Al2Co2IrMn2Rh [P-4m2] by r2SCAN + spin-orbit coupling => rhodium orbital moment m_orb for S ∥ c -0.027 μ_B, aluminum orbital moment m_orb for S ∥ c 0.004 μ_B, orbital magnetic moment of rhodium with spins along [110] -0.012 μ_B
HfCrIr6 [P4/mmm] by r²SCAN => net spin moment 0.11 μB/atom
CuLiO4Sn [C2/m] by r2SCAN shifted to the HSE06 gap => long-wavelength refractive index 2.19, high-frequency relative permittivity 4.82, refractive index n (λ = 589 nm) 2.43, double refraction at long wavelengths 0.281, refractive-index anisotropy at 589 nm 0.364, energy at which direct absorption first reaches 1 per micrometre 2.55 eV
F2OZr [Pnna] by r²SCAN => elastic constant C44 9.9 GPa, elastic constant C55 17.3 GPa, elastic constant C66 6.3 GPa